At the r2SCAN+rVV10 level, CsInSiS4 (I222) shows a magnetic moment of 0.00 μB per formula unit.
According to r2SCAN+rVV10, KNa2Ni2N2 (Immm) has a magnetic moment of 0.00 μB per formula unit.
At the r2SCAN level, Cs3PO4 (Pnma) shows a magnetic moment of 0.00 μB per formula unit.
According to PBEsol, Na2LiFe3O6 (C2/m) (remark: another spin order may be lower) has a magnetic moment of 5.01 μB per formula unit.